Within r2SCAN, Cu2 O10 Se2 Tl1 [C2/m] is found to have a total spin moment M_spin with spin–orbit coupling (SOC) of 1.00 μB per formula unit.

Within r²SCAN+rVV10, Bi3 Ca10 Sb3 [P-62m] is found to have a total spin moment M_spin with spin–orbit coupling (SOC) of 1.81 μB per formula unit.

Ga3 Sn1 Y4 [Pmm2] was studied in r2SCAN, where its total spin moment M_spin with spin–orbit coupling (SOC) equals 1.22 μB per formula unit.

Within r²SCAN+U, MgFe2SbO6 [P1] is found to have a total spin moment M_spin with spin–orbit coupling (SOC) of 1.00 μB per formula unit.